* Zr15TiO32 [P1]: DFT (r2SCAN) total spin moment 0.00 μB/formula unit